DFT results

compound, space group, case, theory, remark, result, experimental value
GaMnFe2, Fm-3m, -, rVV10, -, volume 11.7 Å³/atom, -
AmCuRb2Cl6, C2/m, -, r2SCAN+rVV10, -, resistivity times mean free path along worst axis 468 ×10⁻¹⁶ Ω m², -
Sc5SeS4, Immm, -, r2SCAN, -, mean Bader charge (Sc) 1.61 e; mean Bader charge (Se) -1.52 e; mean Bader charge (S) -1.64 e, -
WTe2, Pmn21, -, AM05, it relaxed far from the starting structure, formation energy -0.11 eV/atom, "formation enthalpy -38 kJ/mol (single crystal, 298.15 K, fluorine combustion calorimetry)"
Ga2VTi3C2, P3m1, -, r2SCAN, -, formation energy -0.78 eV/atom, -
YLiGe2O6, C2/c, -, r2SCAN, -, energy above hull 43 meV/atom; cohesive energy 5.49 eV/atom; density 4.33 g/cm³, -
YbZn2, Imma, -, r2SCAN, -, colour CIELAB (L*) 86; colour CIELAB (a*) -3; colour CIELAB (b*) 5; colour CIELAB (C*) 5, -
CaCO3, Pnma, -, HSE06, -, calculated least direct gap 6.90 eV; calculated band gap with spin-orbit coupling 6.90 eV, -
Fe4P3O12, Cc, -, HSE06, -, sizes of the largest moments within atomic spheres (Fe) 4.02 μB, -
"tetragonal Si3Ge (110) [diamond structure (100)] with a chalcopyrite magnesium germanium phosphide (100) overlayer, coincidence cell 2", -, -, HSE06, not checked against measurements, valence offset (film less substrate) -0.58 eV; conduction offset (film less substrate) 0.66 eV, -
Rb3InI4, Cmmm, -, r2SCAN+rVV10 shifted to the HSE06 gap, -, onset of direct absorption at 1 per μm 3.72 eV; calculated onset above band gap 0.04 eV; onset of direct absorption at 10 per μm 4.13 eV; direct absorption at 589 nm 0.00 per μm; efficiency of an ideal solar cell 0.5 μm thick by direct absorption 0.5 %, -
BaFe12O19, P63/mmc, -, HSE06+D3, D3 may have made this false, net magnetic moment 0.62 μB/atom, "saturation moment per atom 0.625 μB (M-type hexaferrite, magnetoplumbite)"
ZrNb2C3, P-3m1, -, PBEsol with the coupling to phonons, -, Sommerfeld coefficient γ 6.88 mJ/(mol K²), -
FeSi4As4, P1, -, r2SCAN, -, largest Pockels coefficient 0.61 pm/V; largest n3r 40.7 pm/V; largest n3r over the permittivity along the field 2.03 pm/V, -
VCdTlCl6, C2/c, -, r2SCAN+U+rVV10, -, field gradient Vzz (Tl) -3.45 ×10²¹ V/m²; field gradient's asymmetry (Tl) 0.35; field gradient Vzz (Cd) 1.99 ×10²¹ V/m²; field gradient's asymmetry (Cd) 0.75; field gradient Vzz (V) 6.81 ×10²¹ V/m²; field gradient's asymmetry (V) 0.72, -
beta1-ThK2F6, -, -, r2SCAN, -, bulk modulus 50 GPa, -
ZnAuScCa, P4mm, -, r2SCAN, -, formation energy -0.58 eV/atom, -
ZrHfON2, I4mm, electrons in the conduction band, HSE06 + spin-orbit coupling, -, highest power factor over relaxation time (300 K) 10 ×10¹⁰ W/(m K² s); highest power factor over relaxation time (600 K) 20 ×10¹⁰ W/(m K² s); highest power factor over relaxation time (900 K) 30 ×10¹⁰ W/(m K² s), -
KCuMnBr5, C2/c, -, r2SCAN+U+rVV10, -, mean Bader charge (K) 0.86 e; mean Bader charge (Cu) 0.79 e; mean Bader charge (Mn) 1.37 e; mean Bader charge (Br) -0.60 e, -
Al16PtBa7O32, P1, -, r2SCAN0, -, net magnetic moment 0.00 μB/atom, -
cubic CaF2, -, H–H defect pair (H_{i}–H_{i}), HSE06, -, metastable transition level above valence band (-1/-2) 5.84 eV; metastable transition level below conduction band (-1/-2) 3.61 eV, -
ZnP4O11, P21/c, -, HSE06, -, calculated band gap 7.04 eV, -
carlfriesite (CaTe3O8), -, "C on the O site, 8f site at (0.1, 0.24, 0.12), most favorable growth conditions for the defect", r2SCAN with HSE06 band edges, -, formation energy with Fermi level at valence band top (charge +2) 2.88 eV; formation energy with Fermi level at valence band top (charge +1) 5.17 eV; formation energy with Fermi level at valence band top (charge -1) 10.06 eV; formation energy with Fermi level at valence band top (charge -2) 12.29 eV, -
Ga2Fe4Ba6Si3O21, P2, -, r2SCAN+U, -, net magnetic moment 0.00 μB/atom, -
Sc2BiLaO6, Imm2, -, SevenNet-0+D3(BJ) (machine-learned potential), -, lowest optical phonon at the zone centre (negative if imaginary) -44.03 cm⁻¹, -
SnSTe, P63mc, "ε_[1-100] = +1%, uniaxial", r2SCAN+D3(BJ), -, mean transverse strain -0.362 %, -
Hf2CS, R3m, -, r2SCAN, -, mean interband ε2 from 800 to 2500 nm 30, -
Li2B3O4N, I-4m2, -, r2SCAN, -, net magnetic moment 0.00 μB/atom, -
Sr6P2ON, C2/m, -, r2SCAN+rVV10, -, unscreened plasma energy of free electrons 2.62 eV; least unscreened plasma energy over polarisations 2.50 eV; lowest plasmon 1.28 eV; width of clear window above plasmon 0.00 eV; sunlight absorbed by an opaque piece 74 %; daylight through a 10 nm film 89 %, -
Zn3AuIr2, Cmmm, -, r2SCAN, -, bulk modulus 198 GPa, -
VMgCuO4, Cmcm, -, r2SCAN, -, elastic constant (C11) 219 GPa; elastic constant (C12) 75.6 GPa; elastic constant (C13) 68.7 GPa; elastic constant (C22) 215 GPa; elastic constant (C23) 120 GPa; elastic constant (C33) 213 GPa, -
stannite SnCdAg2Se4, -, -, r2SCAN+rVV10, -, electron density of states mass 0.044 m_e; effective density of conduction states at 300 K 2.3e+17 per cm³; distance to the next conduction band 2.25 eV; hole mass 0.65 m_e; hole density of states mass 1.4 m_e; effective density of valence states at 300 K 4e+19 per cm³, -